DFT results

Calculations on tetragonal calcium silicon nitride (CaSiN2) in I-42d with r²SCAN yield a mass density of 3.34 g/cm³, a decomposition energy ΔEd (compound minus competing phases) of 17 meV per atom and an energy of cohesion of 5.51 eV per atom.